Simulation summary

Crystal & Space group & Method & Result \\
\hline
W₃MoSi₈ & P2/m & optB88-vdW & volume of the unit cell 167.5 Å³; number of formula units Z 1 \\
Hf₂ZnAl & Amm2 & MACE-MPA-0 (machine-learned potential) & cell volume 147.8 Å³; number of atoms in the cell 8 \\
Y₆C₃BrCl₅ & Cm & HSE06+D3 & unit cell volume 671.2 Å³; number of formula units Z 2 \\
SiGeS₂Se₂ & P-3m1 & rVV10 & cell volume V 127.9 Å³; number of formula units Z 1 \\
PbMgSSe & R3m & DFT (LDA) & unit-cell volume (hexagonal axes, Z = 3) 346.5 Å³; volume per atom 28.87 Å³ \\
barium aluminum niobate & Fm-3m & MACE-MPA-0 (machine-learned potential) & cell volume V 522.1 Å³; number of atoms in the cell 40; volume per atom 13.05 Å³ \\
TaWO₄ & I-4m2 & PET-MAD-S 1.6 (machine-learned potential) & unit-cell volume (Z = 2) 136.6 Å³; volume per atom 11.38 Å³ \\
MgAl₄SnN₆ & Cm & DFT-PBEsol & conventional cell volume 275.7 Å³; number of formula units Z 2 \\